- Cu2AgFrSe2 (space group C2/m): PBEsol conventional cell volume (Z = 2) 368.9 Å³
- LaAlPb2 (space group P-3m1): SevenNet-0 (machine-learned potential) conventional cell volume 243.0 Å³, number of formula units Z 2
- fluorite-type chromium(II) hydride: PBE (remark: not the ground state) conventional cell volume (Z = 4) 69.49 Å³, volume per atom 5.791 Å³
- CsZn2AsH2 (space group Cmcm): r²SCAN conventional cell volume 539.5 Å³, number of formula units Z 4